DFT results

Task: estimate the vdW-DF3-opt2 result for LuSeS (P4/nmm).
Answer: density ρ 7.85 g cm⁻³, E_hull (compound itself excluded from the hull) 58 meV per atom and Fermi-level density of states 0.17 per eV per atom

Q: What does GGA-PBE give for H2Si2O3 (P321)?
A: The heat of formation is -1.8 eV/atom.

Task: estimate the r²SCAN+D4 result for GaPt2I5Cl2 (I4_1).
Answer: density ρ 5.29 g cm⁻³ and E_hull (compound itself excluded from the hull) 87 meV per atom

Task: estimate the HSE result for AgBiOSe (P4/nmm).
Answer: theoretical E_g (direct) 1.32 eV, density ρ 9.02 g cm⁻³ and E_hull (compound itself excluded from the hull) -1 meV per atom